Ti4Zn (I4/mmm, tetragonal) / HSEsol (remark: doubtful: it relaxed to a cell whose proportions differ from the given one's by over 8%) / volume of the unit cell 162.0 Å³ / number of atoms in the cell 10
HfSiO4 (Pmc21) / DFT-PBE / unit-cell volume (Z = 2) 244.1 Å³
BaCdS2 (Pnma, orthorhombic) / r2SCAN+rVV10 / unit-cell volume 421.1 Å³ / number of atoms in the cell 16
Hf3Cu (P4/mmm) / optPBE-vdW / volume of the conventional unit cell 78.79 Å³ / number of atoms in the cell 4
Mn5Ge2Si (Pbam, orthorhombic) / DFT-PBE / conventional cell volume 198.6 Å³ / number of formula units Z 2 / volume per atom 12.41 Å³
Sr2AgCuAs2 (P-6m2, hexagonal) / AM05 / unit cell volume (6 atoms) 139.1 Å³ / volume per atom 23.19 Å³
MgZnSe2 (P3m1, trigonal) / PBEsol+D3 / volume of the conventional unit cell 94.72 Å³ / number of formula units Z 1 / volume per atom 23.68 Å³
Hf4V2C3S3 (C2/c, monoclinic) / DFT (r2SCAN) / cell volume (48 atoms) 667.7 Å³
Be4ZnCd3S2Te6 (Fmm2, orthorhombic) / hybrid DFT (HSE06) / cell volume (64 atoms) 1613 Å³ / volume per atom 25.20 Å³
LaPd2Au (P4/mmm, tetragonal) / hybrid DFT (HSE06) / conventional cell volume (4 atoms) 78.16 Å³ / volume per atom 19.54 Å³
WCo2 (Cmcm, orthorhombic) / MACE-MPA-0 (machine-learned potential) / conventional cell volume 144.9 Å³ / number of atoms in the cell 12
TiHfCAs (P4/mmm, tetragonal) / SevenNet-0 (machine-learned potential) / unit-cell volume 62.00 Å³ / number of formula units Z 1
ScNb5C6 (P-3m1, trigonal) / DFT (r2SCAN) / conventional cell volume (Z = 1) 137.0 Å³ / volume per atom 11.42 Å³
zinc aluminate spinel / DFT (LDA) / unit cell volume 513.1 Å³ / number of atoms in the cell 56
Cs4Ba3Bi(CO3)4SeF3 (P-6m2, hexagonal) / rev-vdW-DF2 / unit cell volume 560.6 Å³ / number of formula units Z 1 / volume per atom 20.02 Å³
Au3PS4 (I-42m, tetragonal) / DFT (r2SCAN) / cell volume (16 atoms) 336.7 Å³
Ir2Au (I4/mmm, tetragonal) / optB88-vdW / unit cell volume (6 atoms) 95.52 Å³
NpPdSb (P63mc, hexagonal) / DFT-PBE / volume of the unit cell (6 atoms) 139.6 Å³ / volume per atom 23.27 Å³
KCd2BO3BrCl (R3, rhombohedral) / Hartree-Fock / unit cell volume (hexagonal axes, Z = 3) 737.8 Å³ / volume per atom 27.33 Å³
TaHfW2 (Fm-3m, cubic) / WC / unit-cell volume 276.1 Å³ / number of atoms in the cell 16 / volume per atom 17.26 Å³
Lu3Sc5S (P-62m, hexagonal) / PET-OMat-S (machine-learned potential) / unit cell volume 216.7 Å³ / number of formula units Z 1
ZrOTe (P213, cubic) / DFT (LDA) / conventional cell volume 213.4 Å³ / number of formula units Z 4
Al3BS6 (C2, monoclinic) / DFT (r2SCAN) / cell volume (Z = 2) 390.0 Å³ / volume per atom 19.50 Å³
GaAlSe2 (I4/mcm, tetragonal) / rSCAN / unit cell volume 378.3 Å³ / number of formula units Z 4